Q: What does r²SCAN give for hexagonal Zr$_{2}$Al$_{3}$C$_{4}$ (space group P6$_{3}$/mmc)?
A: The unscreened Drude plasma energy is 3.80 eV, the smallest principal Drude plasma energy ħω_p is 0.71 eV, the lowest bulk plasmon energy is 1.30 eV, the interband absorption onset energy is 1.42 eV, the energy width of the transparent range above the plasmon is 0.13 eV and the opaque-surface solar absorptance α$_{sol}$ is 59 %.

Task: estimate the r²SCAN result for LaZr2Rh2 (space group I4/mmm).
Answer: unscreened Drude plasma energy 3.47 eV, smallest principal Drude plasma energy ħω_p 2.79 eV, lowest bulk plasmon energy 12.25 eV, opaque-surface solar absorptance α$_{sol}$ 45 %, visible light transmittance of a 10 nm film 25 % and energy width ΔE of the hyperbolic window 0.00 eV

Task: estimate the r²SCAN result for tetragonal Zr$_{2}$Cd (space group I4/mmm).
Answer: unscreened Drude plasma energy 4.15 eV, smallest principal Drude plasma energy ħω_p 3.89 eV, lowest bulk plasmon energy 13.39 eV, −ε′/ε″ (633 nm) 0.14, opaque-surface solar absorptance α$_{sol}$ 40 % and visible light transmittance of a 10 nm film 23 %

Task: estimate the r²SCAN result for orthorhombic Y$_{4}$Ni$_{3}$Cu (space group Pmm2).
Answer: unscreened Drude plasma energy 3.95 eV, smallest principal Drude plasma energy ħω_p 2.54 eV, lowest bulk plasmon energy 12.53 eV, −ε′/ε″ (633 nm) 0.23, opaque-surface solar absorptance α$_{sol}$ 39 % and visible light transmittance of a 10 nm film 27 %

Task: estimate the r²SCAN result for tetragonal Ho$_{2}$SbO$_{2}$ (space group I4/mmm).
Answer: unscreened Drude plasma energy 4.82 eV, smallest principal Drude plasma energy ħω_p 0.32 eV, lowest bulk plasmon energy 2.33 eV, energy width of the transparent range above the plasmon 0.66 eV and opaque-surface solar absorptance α$_{sol}$ 46 %

Q: What does r²SCAN give for orthorhombic SrZn$_{3}$ (space group Cmcm)?
A: The unscreened Drude plasma energy is 4.81 eV, the smallest principal Drude plasma energy ħω_p is 3.47 eV, the lowest bulk plasmon energy is 10.46 eV, the −ε′/ε″ (633 nm) is 0.39, the opaque-surface solar absorptance α$_{sol}$ is 37 % and the visible light transmittance of a 10 nm film is 31 %.

Q: What does r²SCAN give for rhombohedral Y$_{8}$CTe$_{4}$S$_{3}$ (space group R-3m)?
A: The unscreened Drude plasma energy is 2.25 eV, the smallest principal Drude plasma energy ħω_p is 1.51 eV, the lowest bulk plasmon energy is 16.57 eV, the opaque-surface solar absorptance α$_{sol}$ is 58 %, the visible light transmittance of a 10 nm film is 47 % and the energy width ΔE of the hyperbolic window is 0.00 eV.

Q: What does r²SCAN give for monoclinic Sc$_{6}$SnAs$_{3}$P$_{2}$ (space group C2/m)?
A: The unscreened Drude plasma energy is 2.87 eV, the smallest principal Drude plasma energy ħω_p is 2.26 eV, the lowest bulk plasmon energy is 16.90 eV, the opaque-surface solar absorptance α$_{sol}$ is 56 %, the visible light transmittance of a 10 nm film is 31 % and the energy width ΔE of the hyperbolic window is 0.00 eV.

Task: estimate the r²SCAN result for Ba2MgIn3Ge4 (space group P-4m2).
Answer: unscreened Drude plasma energy 4.56 eV, smallest principal Drude plasma energy ħω_p 1.03 eV, lowest bulk plasmon energy 11.48 eV, opaque-surface solar absorptance α$_{sol}$ 43 %, visible light transmittance of a 10 nm film 20 % and energy width ΔE of the hyperbolic window 0.53 eV

Task: estimate the r²SCAN result for orthorhombic BaPt$_{3}$GeP (space group Cmcm).
Answer: unscreened Drude plasma energy 3.32 eV, smallest principal Drude plasma energy ħω_p 2.52 eV, lowest bulk plasmon energy 11.76 eV, opaque-surface solar absorptance α$_{sol}$ 53 %, visible light transmittance of a 10 nm film 30 % and energy width ΔE of the hyperbolic window 0.00 eV

Task: estimate the r²SCAN result for NiAs-type NiBi (space group P6$_{3}$/mmc).
Answer: unscreened Drude plasma energy 6.42 eV, smallest principal Drude plasma energy ħω_p 5.87 eV, lowest bulk plasmon energy 15.91 eV, −ε′/ε″ (633 nm) 0.46, opaque-surface solar absorptance α$_{sol}$ 32 % and visible light transmittance of a 10 nm film 27 %

Task: estimate the r²SCAN result for tetragonal Y$_{3}$Rh$_{4}$In (space group P4/mmm).
Answer: unscreened Drude plasma energy 3.50 eV, smallest principal Drude plasma energy ħω_p 3.34 eV, lowest bulk plasmon energy 12.09 eV, −ε′/ε″ (633 nm) 0.22, opaque-surface solar absorptance α$_{sol}$ 43 % and visible light transmittance of a 10 nm film 37 %

Task: estimate the r²SCAN result for monoclinic Pt$_{3}$Sn$_{2}$Ge$_{2}$ (space group C2/m).
Answer: unscreened Drude plasma energy 5.52 eV, smallest principal Drude plasma energy ħω_p 4.09 eV, lowest bulk plasmon energy 16.87 eV, −ε′/ε″ (633 nm) 0.19, opaque-surface solar absorptance α$_{sol}$ 38 % and visible light transmittance of a 10 nm film 26 %

Task: estimate the r²SCAN result for hexagonal CuSe.
Answer: unscreened Drude plasma energy 3.27 eV, smallest principal Drude plasma energy ħω_p 1.43 eV, lowest bulk plasmon energy 1.60 eV, energy width of the transparent range above the plasmon 0.00 eV, opaque-surface solar absorptance α$_{sol}$ 60 % and visible light transmittance of a 10 nm film 45 %

Task: estimate the r²SCAN result for Nb2RuIr5 (space group Pbam).
Answer: unscreened Drude plasma energy 5.14 eV, smallest principal Drude plasma energy ħω_p 5.07 eV, lowest bulk plasmon energy 13.55 eV, opaque-surface solar absorptance α$_{sol}$ 37 %, visible light transmittance of a 10 nm film 9 % and energy width ΔE of the hyperbolic window 0.00 eV

Q: What does r²SCAN give for Rh3Se2 (space group C2/c)?
A: The unscreened Drude plasma energy is 2.52 eV, the smallest principal Drude plasma energy ħω_p is 2.29 eV, the lowest bulk plasmon energy is 21.53 eV, the opaque-surface solar absorptance α$_{sol}$ is 41 %, the visible light transmittance of a 10 nm film is 17 % and the energy width ΔE of the hyperbolic window is 0.00 eV.

Q: What does r²SCAN give for rhombohedral Sr$_{2}$CaPd$_{2}$Pt$_{7}$ (space group R-3m)?
A: The unscreened Drude plasma energy is 3.49 eV, the smallest principal Drude plasma energy ħω_p is 1.81 eV, the −ε′/ε″ (633 nm) is 0.48, the opaque-surface solar absorptance α$_{sol}$ is 36 %, the visible light transmittance of a 10 nm film is 23 % and the energy width ΔE of the hyperbolic window is 0.00 eV.

Q: What does r²SCAN give for TiAu2Zn6 (space group C2/m)?
A: The unscreened Drude plasma energy is 5.18 eV, the smallest principal Drude plasma energy ħω_p is 5.00 eV, the lowest bulk plasmon energy is 12.22 eV, the −ε′/ε″ (633 nm) is 0.01, the opaque-surface solar absorptance α$_{sol}$ is 35 % and the visible light transmittance of a 10 nm film is 15 %.

Task: estimate the r²SCAN result for rhombohedral Ti$_{2}$CuAl$_{3}$ (space group R-3m).
Answer: unscreened Drude plasma energy 3.48 eV, smallest principal Drude plasma energy ħω_p 3.33 eV, lowest bulk plasmon energy 17.05 eV, −ε′/ε″ (633 nm) 0.02, opaque-surface solar absorptance α$_{sol}$ 44 % and visible light transmittance of a 10 nm film 25 %

Q: What does r²SCAN give for tetragonal Mo$_{2}$Ni$_{9}$Zn (space group P4/mmm)?
A: The unscreened Drude plasma energy is 2.61 eV, the smallest principal Drude plasma energy ħω_p is 2.12 eV, the lowest bulk plasmon energy is 13.48 eV, the −ε′/ε″ (633 nm) is 0.15, the opaque-surface solar absorptance α$_{sol}$ is 33 % and the visible light transmittance of a 10 nm film is 11 %.

Q: What does r²SCAN give for monoclinic Sc$_{3}$Ni$_{4}$Ga$_{2}$ (space group C2/m)?
A: The unscreened Drude plasma energy is 3.61 eV, the smallest principal Drude plasma energy ħω_p is 2.59 eV, the lowest bulk plasmon energy is 13.97 eV, the opaque-surface solar absorptance α$_{sol}$ is 41 %, the visible light transmittance of a 10 nm film is 26 % and the energy width ΔE of the hyperbolic window is 0.00 eV.

Q: What does r²SCAN give for V8Mo3 (space group C2/m)?
A: The unscreened Drude plasma energy is 5.17 eV, the smallest principal Drude plasma energy ħω_p is 4.92 eV, the lowest bulk plasmon energy is 10.91 eV, the −ε′/ε″ (633 nm) is 0.06, the opaque-surface solar absorptance α$_{sol}$ is 34 % and the visible light transmittance of a 10 nm film is 16 %.

Q: What does r²SCAN give for tetragonal Sc$_{2}$Ni$_{3}$P$_{4}$ (space group P-4m2)?
A: The unscreened Drude plasma energy is 3.53 eV, the smallest principal Drude plasma energy ħω_p is 3.19 eV, the lowest bulk plasmon energy is 19.88 eV, the opaque-surface solar absorptance α$_{sol}$ is 48 %, the visible light transmittance of a 10 nm film is 27 % and the energy width ΔE of the hyperbolic window is 0.00 eV.

Q: What does r²SCAN give for orthorhombic Cu$_{2}$Si (space group Immm)?
A: The unscreened Drude plasma energy is 7.37 eV, the smallest principal Drude plasma energy ħω_p is 5.67 eV, the −ε′/ε″ (633 nm) is 0.82, the opaque-surface solar absorptance α$_{sol}$ is 26 %, the visible light transmittance of a 10 nm film is 26 % and the energy width ΔE of the hyperbolic window is 0.00 eV.